| compound | space group | theory | result |
|---|---|---|---|
| rhombohedral Ni2RhSn4 | R-3m, no. 166 | r²SCAN | real part of the dielectric function at 633 nm 2.6; imaginary permittivity ε″ at 633 nm 18 |
| tetragonal GeP | I4mm | r²SCAN | unscreened free-carrier plasma energy ħω_p 8.24 eV; minimum unscreened ħω_p over polarizations 3.12 eV; lowest plasmon energy 18.74 eV; onset of interband transitions 1.30 eV; solar absorptance α_s (opaque) 38 % |
| orthorhombic Ag2NiF5 | Pbam, no. 55 | r2SCAN+U | magnetic moment 0.38 μB per atom |
| tetragonal CaSc4Ni5 | P4/mmm, no. 123 | r²SCAN | Drude plasma frequency 4.88 eV; root-mean-square Fermi velocity 5.02 ×10⁵ m/s; product of resistivity and mean free path 10.9 ×10⁻¹⁶ Ω m²; minimum plasma frequency 3.49 eV; largest principal plasma frequency 5.44 eV; figure of merit ρλ along the optimal transport axis 8.96 ×10⁻¹⁶ Ω m² |